First-principles data

Task: estimate the revTPSS result for Si3C5 (space group P-43m, No. 215) (remark: doubtful: it includes the strain energy of another functional's geometry).
Answer: mixing energy relative to Si and C in the Fd-3m structure 82.03 meV atom⁻¹